First-principles data

We ran r2SCAN+rVV10 on Rb₄Pu₃HfSe₈ [R3̄m, rhombohedral] and found that its formation energy is -1.7 eV per atom.
We ran r2SCAN on Sc₂PTe [P6₃/mmc, hexagonal] and found that its colour CIELAB (L*) is 67, its colour CIELAB (a*) is 4, its colour CIELAB (b*) is 2 and its colour CIELAB (C*) is 5.
We ran r2SCAN on Zr₂GaC [P6₃/mmc, hexagonal] and found that its interband ε2 (0.5 eV) is 27, its interband ε2 (0.75 eV) is 21, its interband ε2 (1 eV) is 20, its interband ε2 (1.25 eV) is 18, its interband ε2 (1.5 eV) is 20 and its interband ε2 (2 eV) is 16.
When ScInSe₂ [R3̄m, rhombohedral] is calculated with HSE06, the calculated band gap is 0.5 eV.
When Ta₅NbW₆ [Immm, orthorhombic] is calculated with r2SCAN, the formation energy is -0.1 eV per atom.
We ran r2SCAN on ScGa₇N₈ [Cm, monoclinic] and found that its shear modulus is 95.0 GPa, its Young's modulus is 244 GPa, its Poisson ratio is 0.28, its density is 5.70 g/cm³, its hydrostatic bulk modulus is 187 GPa and its universal anisotropy index is 0.06.
We ran r2SCAN+U on Ba₃ZnFe₂O₉ [P3̄m1, trigonal] and found that its resistivity times mean free path along worst axis is 36.0 ×10⁻¹⁶ Ω m² and its spin polarisation of current is 58 %.
We ran HSEsol, of the electrons alone, at long wavelengths on GaAlSb₂ [I4̄2d, tetragonal] and found that its birefringence is 0.003 and its refractive index is 3.399.